Calculated properties

| Compound | Space group | Theory | Cohesive energy by diffusion Monte Carlo [eV per atom] |
|---|---|---|---|
| trisodium borate (Na3BO3) | P2_1/c, monoclinic | diffusion Monte Carlo on cohesion (with LDA's fixed nodes) | 4.65 |
| As1 Cd1 K4 P1 | R3m, rhombohedral | diffusion Monte Carlo on cohesion (with LDA's fixed nodes) | 1.84 |
| Mg2 N8 Si5 | Cc, monoclinic | diffusion Monte Carlo on cohesion (with LDA's fixed nodes) | 5.62 |
| F2 N5 P1 S3 | R3m, rhombohedral | diffusion Monte Carlo on cohesion (with LDA's fixed nodes) | 3.53 |